SrSn2Cl6·5H2O [C2/c, #15] by r2SCAN+rVV10 => shear modulus 10.9 GPa, elastic modulus 27.9 GPa, lateral contraction ratio ν 0.28, crystal density 2.95 g/cm³, hydrostatic bulk modulus 20.5 GPa, A^U 0.31
LaMgIr [Pnma] by DFT-r2SCAN => shear modulus 29.5 GPa, elastic modulus 79.1 GPa, lateral contraction ratio ν 0.34, crystal density 8.78 g/cm³, hydrostatic bulk modulus 82.8 GPa, A^U 0.30
Ti4AlSn [C2/m, #12] by DFT-r2SCAN => shear modulus 69.4 GPa, elastic modulus 175 GPa, lateral contraction ratio ν 0.26, crystal density 5.35 g/cm³, hydrostatic bulk modulus 122 GPa, A^U 1.4
BaAuGe2 [Cmcm] by DFT-r2SCAN => shear modulus 24.2 GPa, elastic modulus 62.8 GPa, lateral contraction ratio ν 0.30, crystal density 7.56 g/cm³, hydrostatic bulk modulus 48.7 GPa, A^U 2.4
silver antimony sulfide [P4122, #91] by DFT-r2SCAN => shear modulus 15 GPa, elastic modulus 40 GPa
CaAgAuZn2 [Imm2, #44] by DFT-r2SCAN => shear modulus 16.3 GPa, elastic modulus 45.4 GPa, lateral contraction ratio ν 0.39, crystal density 7.93 g/cm³, hydrostatic bulk modulus 68.6 GPa, A^U 1.4
Pu2C3-type thorium sesquicarbide by DFT-r2SCAN => shear modulus 87 GPa, elastic modulus 218 GPa
La4Bi2S9 [Pnma, #62] by r2SCAN+rVV10 => shear modulus 32.9 GPa, elastic modulus 86.0 GPa, lateral contraction ratio ν 0.31, crystal density 5.67 g/cm³, hydrostatic bulk modulus 73.4 GPa, A^U 0.17
ZrTa2Nb2 [R-3m, #166] by DFT-r2SCAN => shear modulus 34.9 GPa, elastic modulus 97.5 GPa, lateral contraction ratio ν 0.40, crystal density 11.2 g/cm³, hydrostatic bulk modulus 160 GPa, A^U 0.20
RbTbTe2 [R-3m, #166] by DFT-r2SCAN => shear modulus 18 GPa, elastic modulus 46 GPa
Ta7Nb5 [Cmmm] by DFT-r2SCAN => shear modulus 43.7 GPa, elastic modulus 122 GPa, lateral contraction ratio ν 0.39, crystal density 13.3 g/cm³, hydrostatic bulk modulus 191 GPa, A^U 0.21
ScInIrO6 [P-31c, #163] by DFT-r2SCAN => shear modulus 71.5 GPa, elastic modulus 188 GPa, lateral contraction ratio ν 0.31, crystal density 6.97 g/cm³, hydrostatic bulk modulus 161 GPa, A^U 0.29
Zr2AuGe2 [P4/mbm, #127] by DFT-r2SCAN => shear modulus 60.5 GPa, elastic modulus 158 GPa, lateral contraction ratio ν 0.31, crystal density 9.47 g/cm³, hydrostatic bulk modulus 137 GPa, A^U 1.4
Cs2CuTaSe4 [Fddd, #70] by DFT-r2SCAN => shear modulus 5 GPa, elastic modulus 15 GPa
TiRuRhZn [P4mm, #99] by DFT-r2SCAN => shear modulus 89.8 GPa, elastic modulus 236 GPa, lateral contraction ratio ν 0.31, crystal density 9.48 g/cm³, hydrostatic bulk modulus 211 GPa, A^U 0.06
Nb4Mn3Ru [Pmmm] by DFT-r2SCAN => shear modulus 103 GPa, elastic modulus 270 GPa, lateral contraction ratio ν 0.31, crystal density 9.05 g/cm³, hydrostatic bulk modulus 237 GPa, A^U 0.43
Ti4BeBi2 [I4/mcm, #140] by DFT-r2SCAN => shear modulus 50 GPa, elastic modulus 125 GPa
SrCu4SbP2 [P4/mmm] by DFT-r2SCAN => shear modulus 36.8 GPa, elastic modulus 94.5 GPa, lateral contraction ratio ν 0.28, crystal density 6.13 g/cm³, hydrostatic bulk modulus 72.4 GPa, A^U 0.93
AlSiTe [R-3m, #166] by r2SCAN+rVV10 => shear modulus 22.5 GPa, elastic modulus 55.4 GPa, lateral contraction ratio ν 0.23, crystal density 3.73 g/cm³, hydrostatic bulk modulus 30.0 GPa, A^U 2.1
CH3EuO7S [P41, #76] by r2SCAN+rVV10 => shear modulus 30.4 GPa, elastic modulus 78.3 GPa, lateral contraction ratio ν 0.29, crystal density 3.78 g/cm³, hydrostatic bulk modulus 61.5 GPa, A^U 0.41
C8H32N4O16P4 [P-1, #2] by r2SCAN+rVV10 => shear modulus 7.7 GPa, elastic modulus 20.2 GPa, lateral contraction ratio ν 0.31, crystal density 1.73 g/cm³, hydrostatic bulk modulus 15.0 GPa, A^U 2.1
Zn2VO4 [Imma] by r2SCAN+U => shear modulus 62.6 GPa, elastic modulus 168 GPa, lateral contraction ratio ν 0.35, crystal density 5.52 g/cm³, hydrostatic bulk modulus 181 GPa, A^U 0.61; vs experiment: Zn2VO4 (Fd-3m): density = 5200 kg/m³
YRu2Zn2B [P4/mmm, #123] by DFT-r2SCAN => shear modulus 70.7 GPa, elastic modulus 184 GPa, lateral contraction ratio ν 0.30, crystal density 7.78 g/cm³, hydrostatic bulk modulus 153 GPa, A^U 1.0
L12 FePt3 [Pm-3m, #221] by DFT-r2SCAN => shear modulus 95.6 GPa, elastic modulus 254 GPa, lateral contraction ratio ν 0.33, crystal density 18.2 g/cm³, hydrostatic bulk modulus 250 GPa, A^U 0.38; vs experiment: density = 18.41 g/cm³ (isoferroplatinum, calculated from X-ray cell)